[DFT-PBE] Zr3GeO8 [Pmmm, no. 47]: unit cell volume = 148.3 Å³, number of atoms in the cell = 12
[DFT (r2SCAN)] Ti2Nb3N6 [P63/mcm]: unit cell volume (Z = 2) = 235.2 Å³
[SevenNet-l3i5 (machine-learned potential)] Pb2MgS2Se [P-3m1, no. 164]: unit cell volume = 149.1 Å³, number of formula units Z = 1
[DFT-PBEsol] Ti4Fe2CN [P-3m1]: unit cell volume = 92.05 Å³, number of formula units Z = 1, volume per atom = 11.51 Å³
[PBEsol+D3] Ga3As2Bi [I-4m2, no. 119]: unit cell volume = 302.5 Å³, number of atoms in the cell = 12
[DFT-PBEsol] BeSe [P42/mnm]: unit cell volume = 141.5 Å³, number of atoms in the cell = 8, volume per atom = 17.68 Å³
[DFT-PBEsol] Ru3V [Pm-3m, no. 221]: unit cell volume (4 atoms) = 53.05 Å³
[DFT (r2SCAN)] Ba3GeSe4 [Pm-3m, no. 221]: unit cell volume (8 atoms) = 274.2 Å³
[DFT-PBE] Rh3Li6Si [P-6m2, no. 187]: unit cell volume = 303.4 Å³, number of formula units Z = 2
[DFT-PBE] Pt11Ni2In9 [C2/m]: unit cell volume (Z = 2) = 779.7 Å³, volume per atom = 17.72 Å³
[DFT-PBEsol] YCa2F7 [C2/c, no. 15]: unit cell volume (40 atoms) = 504.4 Å³, volume per atom = 12.61 Å³
[DFT-PBEsol] CuFe3Co [P2/m, no. 10]: unit cell volume (10 atoms) = 109.5 Å³